Calculated properties

Compound & Symmetry & Theory & Result \\
\hline
barium strontium tantalum oxide BaSrTa$_2$O$_6$ & P4/mmm & r2SCAN & unit cell volume 133.9 Å³; number of formula units Z 1; volume per atom 13.39 Å³ \\
intermetallic SrAl & C2/m & r2SCAN+D4 & unit cell volume (Z = 4) 294.4 Å³ \\
francium potassium iodide Fr$_2$KI$_3$ & P$\bar{3}$m1 & r2SCAN & unit cell volume (Z = 2) 671.7 Å³ \\
PdNiGeSi & Pmc2$_1$ & MACE-MPA-0 (machine-learned potential) & unit cell volume (Z = 2) 113.4 Å³ \\
intermetallic Mg$_3$Y$_2$CuAu & Amm2 & PET-OMat-S (machine-learned potential) & unit cell volume 328.2 Å³; number of atoms in the cell 14 \\
Sr2HfZrO6 & C2/m & MACE-MPA-0 (machine-learned potential) & unit cell volume 283.6 Å³; number of formula units Z 2; volume per atom 14.18 Å³ \\
uranium osmium carbide U$_2$Os$_2$C & Pmmm & r2SCAN & unit cell volume (Z = 1) 84.35 Å³ \\
nickel gallium oxide NiGaO$_3$ & P6$_3$/mmc & optB86b-vdW & unit cell volume (Z = 2) 100.5 Å³ \\
cadmium mercury sulfide Cd$_3$HgS$_4$ & Amm2 & r2SCAN & unit cell volume (16 atoms) 408.7 Å³; volume per atom 25.55 Å³ \\
VCrSb4 & P4/nbm & r2SCAN & unit cell volume 255.5 Å³; number of atoms in the cell 12; volume per atom 21.29 Å³ \\
magnesium mercury sulfide MgHg$_4$S$_5$ & I$\bar{4}$m2 & PBEsol & unit cell volume 495.0 Å³; number of atoms in the cell 20 \\
CuAl$_3$As$_2$Se$_2$ & P$\bar{4}$m2 & r2SCANh & unit cell volume (8 atoms) 177.4 Å³ \\